Computed values

Q: What does r2SCAN+rVV10 give for a MgSe4Y2 spinel(111) slab (half a layer of Y termination above Mg)?
A: The surface energy σ is 0.83 J/m2.

Q: What does r2SCAN+rVV10 give for a PdSe2Tl2(110) slab (space group Pbam) (Tl termination above Se)?
A: The surface energy σ is 0.47 J/m2.

Q: What does DFT (r2SCAN) give for a Ni6PbY12(100) slab (space group Im-3) (4 Y termination above Ni)?
A: The surface energy σ is 1.21 J/m2.

Q: What does r2SCAN+rVV10 give for an ordered Hg0.75Cd0.25Te(001) slab (space group I-42m) (terminated at a different atomic plane)?
A: The surface energy σ is 0.59 J/m2.

Task: estimate the HSE12s result for the (100) surface of Ti2TaW2Mo4 (space group C2/m) (12.7 Å film) (remark: doubtful: it includes the strain energy of another functional's geometry).
Answer: surface energy σ 3.33 J/m2

Task: estimate the DFT (r2SCAN) result for an AlRu3Sc2(010) slab (space group Cmmm) (thickness t = 6.6 Å).
Answer: surface energy σ 2.08 J/m2

Q: What does r2SCAN+D3(BJ) give for a (11-20) slab of cadmium sulphide (CdS) (space group R3m) (thickness t = 6.2 Å)?
A: The surface energy σ is 0.59 J/m2.

Task: estimate the HSE12 result for an AuIn4Ni(101) slab (space group P4/mmm) (thickness t = 11.0 Å) (remark: doubtful: it includes the strain energy of another functional's geometry).
Answer: surface energy σ 0.88 J/m2

Task: estimate the r2SCAN+rVV10 result for the (110) surface of ZnAl2Se2S2 (space group C2) (remark: may be polar).
Answer: surface energy σ 0.70 J/m2

Task: estimate the DFT (r2SCAN) result for the (21-34) surface of NaInS2 (space group R-3m).
Answer: surface energy σ 0.49 J/m2

Task: estimate the PET-OMat-S (machine-learned potential) result for an AgScZn2(110) slab (space group F-43m) (thickness t = 4.5 Å).
Answer: surface energy σ 0.98 J/m2

Task: estimate the DFT (r2SCAN) result for the (211) surface of inverse spinel Zn2SnO4 (space group Imma).
Answer: surface energy σ 1.25 J/m2

Q: What does SevenNet-l3i5 (machine-learned potential) give for an IrLaOSb(100) slab (space group P4/nmm) (thickness t = 12.6 Å)?
A: The surface energy σ is 0.75 J/m2.

Q: What does DFT (r2SCAN) give for the (120) surface of LaY3Rh3PtSbTe3 (space group Amm2)?
A: The surface energy σ is 0.98 J/m2.

Task: estimate the hybrid DFT (HSE06) result for an AuCaGaIn(100) slab (space group C2/m) (thickness t = 5.2 Å) (remark: doubtful: it includes the strain energy of another functional's geometry).
Answer: surface energy σ 0.79 J/m2

Q: What does DFT-PBEsol give for a N10O6Re4Si5Zn3(001) slab (space group Pm) (remark: may be polar)?
A: The surface energy σ is 1.82 J/m2.

Task: estimate the DFT (r2SCAN) result for the (10-1) surface of CaBe(CO3)2 (space group C2).
Answer: surface energy σ 0.59 J/m2

Task: estimate the r2SCAN+U result for a CaCrO12P3Ti(10-14) slab (space group R3c).
Answer: surface energy σ 0.84 J/m2

Q: What does r2SCAN+rVV10 give for an Al3Sc2(331) slab (space group Fdd2)?
A: The surface energy σ is 1.58 J/m2.

Q: What does DFT-PBEsol give for the (100) surface of Hf2Ta3VC6 (space group C2/m) (4.7 Å film)?
A: The surface energy σ is 3.82 J/m2.

Q: What does r2SCAN+rVV10 give for an As2GeK2(010) slab (space group Ibam) (K termination above As)?
A: The surface energy σ is 0.27 J/m2.

Task: estimate the DFT-PBEsol result for a B2Nb3(310) slab (space group P4/mbm).
Answer: surface energy σ 3.56 J/m2

Q: What does r2SCAN+rVV10 give for a Cu2HgSe4Sn(110) slab (space group Pmn21) (Se termination above Hg)?
A: The surface energy σ is 0.34 J/m2.

Q: What does PET-OMat-S (machine-learned potential) give for a Fe5GaV4(110) slab (space group P4/mmm) (thickness t = 8.0 Å)?
A: The surface energy σ is 2.19 J/m2.

Q: What does DFT (r2SCAN) give for an As2CuY(100) slab (space group P4/nmm) (As2CuY termination above As2CuY)?
A: The surface energy σ is 1.20 J/m2.

Q: What does r2SCAN+rVV10 give for the (112) surface of AgCdGaTe3 (space group Cm)?
A: The surface energy σ is 0.39 J/m2.

Task: estimate the DFT (r2SCAN) result for an AlFe4Si3(11-23) slab (space group R3).
Answer: surface energy σ 1.97 J/m2

Q: What does DFT (r2SCAN) give for the (041) surface of RbCuS4 (space group C2/c)?
A: The surface energy σ is 0.18 J/m2.

Q: What does DFT (r2SCAN) give for a Fe2SiV(100) slab (space group Fm-3m) (half a layer of VSi termination above 2 Fe)?
A: The surface energy σ is 2.97 J/m2.

Task: estimate the DFT (r2SCAN) result for a B4Co4MnW3(110) slab (space group Pm).
Answer: surface energy σ 3.48 J/m2

Q: What does r2SCAN+rVV10 give for a LiS4ScZn2(01-12) slab (space group P-3m1)?
A: The surface energy σ is 0.65 J/m2.

Task: estimate the r2SCAN+D4 result for a GeLuSe3(101) slab (space group P21/c).
Answer: surface energy σ 0.24 J/m2